Crystal, Space group, System, Method, Result
MnGa2SeS3, P1, -, r2SCAN meta-GGA, elastic constant (C44) 35.3 GPa; elastic constant (C55) 35.5 GPa; elastic constant (C66) 29.9 GPa; elastic constant (C14) 0.7 GPa; elastic constant (C15) -2.5 GPa; elastic constant (C16) 3.8 GPa
pyrochlore Dy2Ti2O7, -, -, r2SCAN meta-GGA, rms displacement along one axis at 0 K (Dy) 0.039 Å; rms displacement along one axis at 0 K (Ti) 0.046 Å; rms displacement along one axis at 0 K (O) 0.055 Å
IrCuZn4Si2, P-6m2, -, vdW-DF-cx, volume 14.4 Å³/atom
AgInSeS, Cc, "neutral Se vacancy, Se-rich regime", r2SCAN+rVV10, unrelaxed formation energy 3.24 eV; change of net moment 0.0 μB